At the r2SCAN with spin–orbit coupling level, rhombohedral Hf2CrFe3 (No. 166) shows a Hf orbital moment for magnetization along the c axis of -0.008 μ_B, a Cr orbital moment for magnetization along the c axis of -0.082 μ_B, an orbital moment per Cr atom (M ∥ a) of -0.032 μ_B and an orbital moment per Fe atom (M ∥ a) of 0.041 μ_B.
According to r²SCAN, monoclinic Ba2Y2S5 (No. 10) has a density of 4.04 g cm⁻³, a decomposition energy ΔE_d (compound minus competing phases) of 70 meV/atom and an atomisation energy per atom of 5.41 eV per atom.
At the r²SCAN level, rhombohedral Y2FeB (No. 160) shows a Curie–Weiss θ of 314 K.
According to r2SCAN with spin–orbit coupling, rhombohedral Y2Ni15Zn2 (No. 166) has a magnetic anisotropy energy density of 0.39 MJ/m³, an anisotropy energy E_ani of 0.039 meV per magnetic atom, a magnetocrystalline anisotropy field μ₀H_A of 3.5 T, a magnetic hardness parameter κ of 2.49, a BH_max limit of 16 kJ/m³ and a spin contribution to the magnetization of 0.28 T.
According to r2SCAN+rVV10, fluorite-type strontium dichloride (remark: without LO-TO splitting) has a highest phonon wavenumber at q = 0 (without LO–TO splitting) of 189 cm⁻¹.
At the r2SCAN+rVV10 with HSE06 band edges level, the point defect V_{Ga} in beta-gallium monosulfide (No. 194) shows a zero-phonon line energy E_ZPL for capture of a hole by the defect with charge -3 of 2.05 eV, a Franck-Condon shift d_FC for capture of a hole by a center of charge -3 of 0.40 eV, a mean phonon energy ħω for hole capture at q = -3 of 22 meV, a classical barrier for nonradiative hole capture in charge state -3 of 1.71 eV, a peak photon energy emitted if hole capture by the -3 charge state is radiative of 1.65 eV and a FWHM at 300 K of the luminescence from hole capture by a centre of charge -3 of 0.35 eV.
According to HISS, tetragonal Pd2InHf (No. 123) (lattice parameters set to Pd2InAl values) has an electronic density of states near the Fermi level (within about 0.2 eV) of 0.391 states/eV per atom and an average band velocity magnitude at E_F of 6.666 10⁵ m/s.
At the r2SCAN+rVV10 level, Cmc21 Ca3Ti2O7(100) on P63mc GaN(11-20) shows an interface separation energy of 2.39 J/m^2, a shortest film–substrate distance of 2.02 Å and an interfacial dipole of -3.60 eV.
At the r2SCAN+rVV10 level, orthorhombic AuClF2 (No. 52) shows a main component V_zz of the EFG tensor at Cl of -27.1 ×10²¹ V/m², an EFG asymmetry parameter η at the Cl site of 0.53, a magnitude of the Cl quadrupole coupling constant of 53.5 MHz, a highest zero-field quadrupole resonance frequency of the Cl nuclei of 28.0 MHz, a main component V_zz of the EFG tensor at F of 25.0 ×10²¹ V/m² and an EFG asymmetry parameter η at the F site of 0.07.
According to r²SCAN, V2Co3Pt4 (C2/m) has a V atomic magnetic moment μ(V) of -0.89 μ_B.
According to HSE06+D3, EuRu4Sb12 (Im-3) has a ΔH_f of -0.50 eV per atom.
At the r²SCAN level, tetragonal CaZn4Al2 (No. 139) shows an imaginary part of the dielectric constant due to interband transitions at 3 eV of 12 and an imaginary part of the dielectric constant due to interband transitions at 5 eV of 3.0.
At the HSE level, the tetragonal AgCuIn2Te4(001) surface (No. 82) (outermost layer half a layer of Te, subsurface AgIn, from the bulk band edges) shows a CBM depth below vacuum of 3.78 eV.
According to GGA-PBEsol, tetragonal Zn4GeTeSe4 (No. 87) has an electronic density of states near the Fermi level (within about 0.2 eV) of 0.162 states/eV per atom.
At the r²SCAN level, orthorhombic GdWB4 (No. 55) shows an opposite-spin valence band edge below the VBM of 0.30 eV and an absolute difference between majority- and minority-spin CBM energies of 0.04 eV.
According to r²SCAN, trigonal CoNiAs2 (No. 164) has a L* (CIELAB colour) of 78, a CIE 1976 a* coordinate of 0.00, a b* coordinate in CIELAB colour space of 15 and a chroma (C*_ab) of 15.
According to r²SCAN, Sc3Al (P63/mmc) has a shear modulus μ of 46.3 GPa, a Young's modulus E of 113 GPa, a Poisson's ratio of 0.22, a density of 3.07 g cm⁻³, a bulk modulus under hydrostatic loading of 67.5 GPa and a universal anisotropy of 0.02.
At the r²SCAN level, Mg3RhIn3 (C2/m) shows an average volume per atom of 21.0 Å³ per atom.
At the r²SCAN level, trigonal AgRhIO6 (No. 163) shows a T_MFA of 154 K, a Curie–Weiss θ of 154 K and a total magnon bandwidth W_mag of 120 meV.
At the GGA-PBEsol level, monoclinic CuSn2Sb3 (No. 8) shows a ΔH_f of 0.07 eV per atom.
According to r2SCAN+rVV10, monoclinic SnTaO4 (No. 15) has a calculated smallest valence-to-conduction band separation at the same k-point of 2.57 eV.
According to r2SCAN+rVV10, tetragonal Ca4Bi2O (No. 139) has an electron effective mass in the ab plane of 0.19 m_0 and an electron effective mass along c of 1.1 m_0.
At the HSE06 with spin–orbit coupling level, trigonal Ba3Mg2Cu2P4 (No. 164) shows an intrinsic Seebeck coefficient along the a axis at 600 K of 212 μV K⁻¹ and an intrinsic Seebeck coefficient along the a axis at 900 K of 138 μV K⁻¹.
According to HSE12, tetragonal TiTaNiSi5 (No. 123) (remark: without LO-TO splitting) has a highest phonon wavenumber at q = 0 (without LO–TO splitting) of 384 cm⁻¹.
According to r²SCAN, rhombohedral CaZnAl (No. 166) has a maximum ρλ over the transport axes of 23.9 ×10⁻¹⁶ Ω m².
At the r²SCAN level, tetragonal Y5NiRu4 (No. 123) shows a plasma frequency of 5.16 eV, a root mean square (RMS) electron velocity on the Fermi surface of 6.35 ×10⁵ m/s, a bulk resistivity × electron mean free path of 12.4 ×10⁻¹⁶ Ω m², an ω_p,min of 5.08 eV, a maximum Drude plasma frequency of 5.19 eV and a ρ × λ (best axis) of 12.1 ×10⁻¹⁶ Ω m².
According to HSE, nitrogen impurity on the Si site at an abrupt Si(001)/SiO2 interface (1.69 x 10^14 cm^-2) (remark: another sort of site lies lower; energies inside the oxide are probably several eV too high; a lone dopant may differ; an idealized interface; this method failed its lab check) has a total energy with the impurity replacing Si in the interior of Si minus that with it at the main interface site of 1.06 eV, a substitutional impurity energy in the second atomic plane of silicon, referenced to the principal interface site of 0.00 eV, an interface O-site substitution energy relative to the main interface site of -0.90 eV and a site energy when replacing silicon in the interior of SiO2, with the main interface site taken as zero of 12.47 eV.
According to r2SCAN+U+rVV10, monoclinic CoFe2Br8 (No. 12) has a m*_DOS (electrons) of 14 m_0, a CB effective density of states at 300 K of 1.3e+21 cm^-3, a separation between the lowest conduction band and the next one of the same spin of 0.00 eV, a hole mass of 2.2 m_0, a m*_DOS,h of 2.7 m_0 and a VB effective density of states at 300 K of 1.1e+20 cm^-3.
At the r2SCAN+rVV10 level, the (40-1) surface of Ta2RhS6 (C2/m) (ending in S over S, Ta, S and Rh) shows an average surface stress (f_xx + f_yy)/2 (positive in tension) of 0.5 N/m.
According to r2SCAN+rVV10, the hexagonal CsK3(21-30) surface (No. 194) (remark: perhaps lowered by a distortion) has a surface energy per unit area of 0.12 J/m^2.
According to N12, Rh3In3Ga (R-3m) (remark: doubtful: it includes the strain energy of another functional's geometry) has a ΔH_f of -0.43 eV per atom.
According to vdW-DF-C09, tetragonal Mg2ZnCdSe4 (No. 82) has an electron effective mass m* of 0.14 m_0.